Computed values

With r²SCAN+rVV10, we obtain for C16H14N4NiO6S4 (space group P-1) an occupation n_2p per N atom of 3.5, an occupied N 2p band center relative to the valence band maximum of -7.16 eV, an occupation n_1s per H atom of 0.6, an occupied H 1s band center relative to the valence band maximum of -7.97 eV, an occupation n_3p per S atom of 4.3 and an occupied S 3p band center relative to the valence band maximum of -3.03 eV.
Calculations on the H interstitial (H_i) in YZnAsO (space group R-3m, rhombohedral) with the study of a defect in DD-RSH-CAM (with r²SCAN's lattice and size correction) yield a DD-RSH-CAM donor ionization energy of 1.52 eV, a DD-RSH-CAM acceptor transition level of the defect relative to the valence band maximum of 0.05 eV, a min(E_T − E_V, E_C − E_T) for the deepest defect level in DD-RSH-CAM of 0.05 eV and a formation energy of interstitial H⁺ with the Fermi level at the valence band maximum (DD-RSH-CAM, H2 gas reference) of 1.22 eV.
With r2SCAN, we obtain for barium palladium sulfide (BaPd2S4) (space group P2_1/m, monoclinic) a calculated electronic band gap of 0.53 eV.
Calculations on a γ-lithium thiophosphate(110) slab with HSE06, as a correction to r²SCAN+rVV10 yield a surface IP (HSE06) of 6.47 eV and an EA (HSE06, most stable surface) of 2.55 eV.
Calculations on BaCa2Al intermetallic (space group P4/mmm, tetragonal) (using the BaCa2Mg cell parameters) with PBEsol yield a mean Fermi velocity ⟨v_F⟩ of 3.019 10⁵ m/s, an orientationally averaged unscreened plasma frequency of 3.452 eV, an ω_p (basal plane) of 3.563 eV, an intraband plasma frequency ω_p (E ∥ c) of 3.220 eV, a mean ρ_0 × λ over crystal directions of 16.62 10⁻¹⁶ Ω m² and a basal-plane ρλ of 16.80 10⁻¹⁶ Ω m².
With r2SCAN, we obtain for a (001)-oriented surface of Mg3PdGa3 intermetallic (space group C2/m, monoclinic) (outermost layer MgGa, subsurface Ga) a tensile surface stress τ averaged over in-plane directions of 1.6 N/m.
Calculations on hafnium cobalt boride (HfCo3B2) (space group P6/mmm, hexagonal) with r2SCAN yield a reflectance at 450 nm of 53 %, a reflectance at 550 nm of 51 %, a reflectance at 633 nm of 59 % and a reflectance at 650 nm of 60 %.
Calculations on rubidium copper cadmium fluoride (Rb3CuCd2F9) (space group C2/m, monoclinic) with r2SCAN yield a distance to the convex hull of 12 meV per atom, a cohesion energy of 3.67 eV per atom and a D_calc of 4.98 g cm⁻³.
With r²SCAN+rVV10, we obtain for gold chromium tin telluride (AuCrSnTe5) (space group Cm, monoclinic) a highest magnetic moment on any atom of 3.14 μB, a saturation magnetization of 0.00 T and an energy change from FM to the most stable non-FM ordering of -36 meV per magnetic atom.
Calculations on Ti5Ga11 intermetallic (space group P4mm, tetragonal) with r2SCAN yield an average volume per atom of 15.4 A^3/atom.
With diffusion Monte Carlo on cohesion (with LDA's fixed nodes), we obtain for rutile-type zirconia (space group P4_2/mnm, tetragonal) an atomisation energy per atom calculated with diffusion QMC of 7.60 eV per atom. As measured, ZrO2 (monoclinic, P21/c) has a cohesive energy of 7.63 eV per atom (atomization enthalpy at 298 K, thermochemical cycle).
With r2SCAN, we obtain for a (10-10)-oriented surface of Mg2IrSn intermetallic (space group P6_3/mmc, hexagonal) a WF of 4.05 eV.
Calculations on Ti3NbGa2N2 (space group P3m1) with r2SCAN yield a reflectance dip wavelength of 720 nm and a reflectivity at the dip wavelength of 50 %.
With HSE06, we obtain for barium tungsten sulfide (BaWS4) (space group I4_1/a, tetragonal) a calculated E_g^dir of 2.431 eV.
Calculations on WGa12 intermetallic (space group Im-3, cubic) with HSE06 (remark: doubtful: it includes the strain energy of another functional's geometry) yield an E_form of 0.01 eV per atom.
Calculations on calcium rhodium arsenide (Ca2RhAs2) (space group C2/m, monoclinic) with r2SCAN yield an imaginary part of the interband dielectric function at 0.5 eV of 26, an imaginary part of the interband dielectric function at 0.75 eV of 31, an imaginary part of the interband dielectric function at 1 eV of 17, an imaginary part of the interband dielectric function at 1.25 eV of 16, an imaginary part of the interband dielectric function at 1.5 eV of 15 and an imaginary part of the interband dielectric function at 2 eV of 10.
With r²SCAN + spin-orbit coupling, we obtain for Ca2Sb (space group I4/mmm) (remark: The undoped crystal's own electrons and holes change the coefficient by 10 μV/K or more up to 10²⁰ per cm³ at 300 K, up to 10²¹ at 600 K and up to 10²¹ at 900 K, and the second set's often at heavier doping and lower temperature too. Those values, of which some even have their sign reversed, hang on the gap, and on giving electrons and holes the same relaxation time. r2SCAN usually makes a gap too narrow. HSE06 gives these bands a gap of 0.43 eV) an intrinsic carrier density at 300 K of 1.6e+19 cm^-3, an intrinsic carrier density at 600 K of 9.2e+19 cm^-3 and an intrinsic carrier density at 900 K of 2e+20 cm^-3.
Calculations on Ti6PdAu intermetallic (space group Pm-3, cubic) with r2SCAN yield a magnitude of the Pd quadrupole coupling constant of 2.24 MHz and a highest Pd NQR frequency of 0.672 MHz.
Calculations on VAt2 (space group P-3m1) with r²SCAN+rVV10 yield a Curie–Weiss θ of 21 K.
Calculations on a Zr-for-Nb substitution (Zr_Nb) in NbVMo6 intermetallic (space group Amm2, orthorhombic) (1 out of 4) with r²SCAN+SOC yield a D(E) averaged from about 0.4 eV below to about 0.4 eV above E_F of 0.518 states/eV per atom.
With r²SCAN + spin-orbit coupling, we obtain for holes in ZnGeAs2 (space group P-4m2) (remark: The undoped crystal's own electrons and holes change the coefficient by 10 μV/K or more up to 10²⁰ per cm³ at 300 K, up to 10²⁰ at 600 K and up to 10²⁰ at 900 K, and the second set's often at heavier doping and lower temperature too. Those values, of which some even have their sign reversed, hang on the overlap, and on giving electrons and holes the same relaxation time. r2SCAN can close a real gap) a maximum S²σ/τ at 300 K of 7.6 ×10¹⁰ W/(m K² s), a maximum S²σ/τ at 600 K of 29 ×10¹⁰ W/(m K² s) and a maximum S²σ/τ at 900 K of 60 ×10¹⁰ W/(m K² s).
Calculations on platinum molybdenum oxide (Pt17MoO36) (space group P-3m1, trigonal) with optB86b-vdW (remark: the magnetic order is undecided) yield a highest magnetic moment on any atom of 0.98 μB and a saturation magnetization of 0.04 T.
Calculations on SrMo2O4(AsO4)2 (space group P2_1/c, monoclinic) (temperature: 600 K) with r2SCAN yield a κ_L along a in a single 100 nm grain of 1.5 W/m·K, a κ_L along b in a single 100 nm grain of 0.75 W/m·K and a c-axis κ_ph within one 100 nm crystallite of 1.0 W/m·K.
Calculations on TiTaFe4 intermetallic (space group P-3m1, trigonal) with r²SCAN + spin-orbit coupling yield an orbital moment of Ti for c-axis magnetisation of -0.011 μB and an orbital moment μ_L of Ti for spins parallel to the a axis of -0.020 μB.
With r²SCAN+U, we obtain for sodium plutonium tin chloride (Na2PuSnCl8) (space group P2/m, monoclinic) an average net Bader charge per Na atom of 0.89 e, an average net Bader charge per Pu atom of 2.08 e, an average net Bader charge per Sn atom of 1.70 e and an average net Bader charge per Cl atom of -0.70 e.
Calculations on Pb2Cd(BO3)2 (space group C2/m, monoclinic) with r2SCAN yield an electron DOS effective mass of 0.54 m_e, a N_c at 300 K of 1e+19 cm^-3, an energy of the next conduction band above the lowest one of 1.34 eV, a hole eff. mass of 1.2 m_e, a m_dh* of 3.5 m_e and an effective valence band density of states (300 K) of 1.6e+20 cm^-3.
With r²SCAN+rVV10, we obtain for rubidium silver selenide (RbAgSe) (space group P-6m2, hexagonal) a V_zz(Rb) of -3.03 ×10²¹ V/m², a Rb quadrupolar asymmetry parameter η_Q of 0.00, a magnitude of the Rb quadrupole coupling constant of 9.79 MHz, a highest Rb NQR frequency of 4.90 MHz, a V_zz(Ag) of 20.5 ×10²¹ V/m² and an Ag quadrupolar asymmetry parameter η_Q of 0.00.
With r²SCAN shifted to the HSE06 gap, we obtain for beta-stannous pyrophosphate a RI (long-wavelength limit) of 1.84, a high-frequency dielectric constant of 3.39, an index of refraction n for 589 nm light of 1.88, a birefringence in the long-wavelength limit of 0.049, a birefringence at 589 nm of 0.063 and an Abbe's number of 26.
Calculations on Ca3Mg2Fe(CO3)6 (space group P-1, triclinic) with r²SCAN+U yield a magnetic moment of 0.00 μ_B/atom.
With r2SCAN, we obtain for cesium chromium fluoride (Cs2CrF5) (space group P4/mmm, tetragonal) a magnetic moment of 0.00 μ_B/atom.
Calculations on magnesium hafnium titanium nitride (Mg2HfTiN4) (space group P2/m, monoclinic) with HSE06 + spin-orbit coupling yield a conductivity-to-relaxation-time ratio (undoped, most conductive direction, 900 K) of 0.00069 ×10¹⁸ per Ω m s, a second-highest principal conductivity over scattering time at 900 K without doping of 0.00066 ×10¹⁸ per Ω m s and a relaxation-time-normalized conductivity at 900 K (undoped, third-highest principal value) of 0.00045 ×10¹⁸ per Ω m s.
Calculations on C18H20N4O8 (space group P-1, triclinic) with r²SCAN+rVV10 yield an electron DOS effective mass of 6.0 m_e, a N_c at 300 K of 3.6e+20 cm^-3, an energy of the next conduction band above the lowest one of 0.67 eV, a hole eff. mass of 5.2 m_e, a m_dh* of 9.9 m_e and an effective valence band density of states (300 K) of 7.8e+20 cm^-3.